First-principles data

At the r2SCAN-L level, Fr2HfF6 in P-3m1, #164 shows a cell volume (Z = 1) of 182.4 Å³.
At the DFT-LDA level, In3GaAs2Sb2 in C2/m, #12 shows a unit cell volume of 375.4 Å³ and a number of formula units Z of 2.
According to PET-MAD-S 1.6 (machine-learned potential), Zr3Si5Ge8 in Pmm2, #25 has a conventional cell volume (Z = 1) of 380.3 Å³ and a volume per atom of 23.77 Å³.
At the r2SCAN meta-GGA level, PbSiGe2 in Pmm2, #25 shows a conventional cell volume (Z = 2) of 209.3 Å³ and a volume per atom of 26.16 Å³.
According to r2SCAN meta-GGA, Mn6Fe7 in C2/m has a unit-cell volume (Z = 2) of 326.8 Å³ and a volume per atom of 12.57 Å³.
According to PET-OMat-S (machine-learned potential), TiMnIrRu in P42/mmc, #131 has a conventional cell volume (Z = 2) of 114.1 Å³ and a volume per atom of 14.27 Å³.
At the MACE-MPA-0 (machine-learned potential) level, NbCr6Sn3Ge3 in P3m1, #156 shows a unit cell volume of 199.7 Å³ and a number of formula units Z of 1.
According to r2SCAN+U, CuSbF7 in Imma, #74 has a conventional cell volume (Z = 4) of 563.4 Å³.
At the r2SCAN meta-GGA level, Na2BeCl4 in Pnma, #62 shows a cell volume of 652.1 Å³ and a number of atoms in the cell of 28.
At the r2SCAN meta-GGA level, L12 Ni3Cu shows a unit cell volume of 42.76 Å³, a number of formula units Z of 1 and a volume per atom of 10.69 Å³.
At the PBE0 level, SrHg3F8 in Pm-3m, #221 shows a volume of the unit cell (12 atoms) of 177.7 Å³ and a volume per atom of 14.81 Å³.
According to r2SCAN meta-GGA, KMg4Sb3 in R-3m, #166 has a volume of the conventional unit cell (hexagonal axes, 24 atoms) of 731.5 Å³.
At the PBE+D3 level, BaCdO2 in P4/mmm, #123 shows a volume of the unit cell of 73.15 Å³ and a number of atoms in the cell of 4.
At the MACE-MPA-0 (machine-learned potential) level, ordered Ta0.5Nb0.5N in I41/amd, #141 shows a unit cell volume of 177.0 Å³, a number of atoms in the cell of 16 and a volume per atom of 11.06 Å³.
At the DFT (PBEsol) level, ZrRh2 in P63/mmc, #194 shows a cell volume of 94.40 Å³ and a number of atoms in the cell of 6.
At the DFT (PBE) level, LiCrSe2 in P-3m1, #164 shows a cell volume V of 74.12 Å³ and a number of formula units Z of 1.
According to SevenNet-l3i5 (machine-learned potential), ordered Sn0.25Ge0.75O2 in P2, #3 has a conventional cell volume of 122.6 Å³ and a number of atoms in the cell of 12.
At the r2SCAN meta-GGA level, SrCdBiH in P-3m1 shows a conventional cell volume of 204.2 Å³ and a number of atoms in the cell of 8.
At the DFT-LDA level, ordered Ge0.75Sn0.25 in Cm, #8 shows a unit cell volume of 200.3 Å³ and a number of atoms in the cell of 8.
According to SevenNet-0 (machine-learned potential), CoCuAl2 in Fm-3m, #225 has a cell volume V of 195.5 Å³ and a number of atoms in the cell of 16.
At the DFT (PBEsol) level, Ca3Cd8 in Im-3m, #229 shows a cell volume of 1079 Å³ and a number of atoms in the cell of 44.
At the DFT (PBE) level, Nb2SiC in P4/mmm, #123 shows a volume of the conventional unit cell (Z = 1) of 56.79 Å³.
At the DFT-LDA level, PdCo3Si8 in Cmmm, #65 shows a volume of the unit cell (24 atoms) of 309.6 Å³ and a volume per atom of 12.90 Å³.
According to r2SCAN meta-GGA, Ca2Pt3Zn in R-3m has a volume of the unit cell (hexagonal axes, 18 atoms) of 330.5 Å³.